First-principles data

Ti2FeCu9 (space group P4/mmm); EAM (force field); unit cell volume (Z = 1) 154.1 Å³
LiAgTeBr6 (space group R3); r²SCAN+rVV10; unit cell volume (hexagonal axes) 762.8 Å³; number of atoms in the cell 27; volume per atom 28.25 Å³
monoclinic Ga3In2P2Sb3 (space group Cm); DFT-PBEsol; unit cell volume 539.3 Å³; number of formula units Z 2; volume per atom 26.96 Å³
monoclinic AlCu (space group Pm); r²SCAN+SOC; unit cell volume (8 atoms) 105.9 Å³
orthorhombic Ni3MnSc2 (space group Cmmm); PET-OMat-S (machine-learned potential); unit cell volume (12 atoms) 174.5 Å³; volume per atom 14.54 Å³
monoclinic IrLiTe4 (space group P2_1/c); DFT-r2SCAN; unit cell volume (Z = 2) 297.5 Å³
rhombohedral Bi2Cu3KRb2 (space group R-3m); DFT-r2SCAN; unit cell volume (hexagonal axes, 24 atoms) 761.9 Å³
monoclinic FeAsO4 (space group P21/c); r²SCAN+U; unit cell volume (24 atoms) 301.0 Å³
orthorhombic BeHF3 (space group Pnma); DFT-PBE; unit cell volume 192.2 Å³; number of formula units Z 4; volume per atom 9.610 Å³
orthorhombic Sn6MoV8CsSb5 (space group Cmmm); r²SCAN+rVV10; unit cell volume (Z = 2) 963.5 Å³
Zr2Ni3Ga (space group P63/mmc); DFT-PBEsol; unit cell volume 169.7 Å³; number of formula units Z 2
tetragonal GaInTi2 (space group P4/mmm); DFT-r2SCAN; unit cell volume 68.74 Å³; number of formula units Z 1; volume per atom 17.18 Å³
monoclinic PbNaF5 (space group C2/c); DFT-r2SCAN; unit cell volume 466.8 Å³; number of formula units Z 4
BiSbSeTe2 (space group Pm); DFT (LDA); unit cell volume 303.4 Å³; number of atoms in the cell 10
monoclinic NbTa3O10 (space group Pm); DFT-PBE; unit cell volume 197.7 Å³; number of formula units Z 1
orthorhombic GaAlSc6O2 (space group Fmmm); DFT-PBEsol; unit cell volume 661.3 Å³; number of formula units Z 4
wurtzite LiF; DFT-PBEsol; unit cell volume (4 atoms) 39.90 Å³
monoclinic InNi2Tm4Ge4 (space group C2/m); DFT-r2SCAN; unit cell volume (Z = 2) 417.3 Å³
rhombohedral WB2 (space group R-3m); DFT-r2SCAN; unit cell volume (hexagonal axes, Z = 6) 164.3 Å³; volume per atom 9.130 Å³
orthorhombic CoFe3Ca2Si4 (space group C222); rVV10; unit cell volume 308.4 Å³; number of formula units Z 2
hexagonal VMn2S3 (space group P-6m2); r²SCAN+rVV10; unit cell volume (12 atoms) 199.3 Å³
AlP (space group R-3m); GFN1-xTB (tight binding); unit cell volume (hexagonal axes, Z = 6) 273.5 Å³
tetragonal PtBeS2 (space group P-4m2); DFT-r2SCAN; unit cell volume 132.4 Å³; number of atoms in the cell 8
tetragonal Nb2Ta3S2 (space group I4/mmm); DFT-PBEsol; unit cell volume (14 atoms) 231.8 Å³; volume per atom 16.56 Å³